In4As3P (#25)
functional: hybrid HSE06, quasi-harmonic to first order, at constant pressure, with the electrons' part, if any
HSE06 isobaric heat capacity at 300 K: 188.0 J/(mol K)